{"compound": "hexagonal WSi2", "space_group": "P6222, no. 180", "observed": "WSi2 (I4/mmm): Debye temperature = 715 K", "method": "DFT (r2SCAN)", "mean phonon frequency [cm-1]": 277, "Debye temperature from the first moment of the phonon density of states [K]": 532, "widest phononic band gap [cm-1]": 0, "zero-point energy correction [meV per atom]": 51.6, "constant-volume specific heat capacity at 298 K [J/(g K)]": 0.265}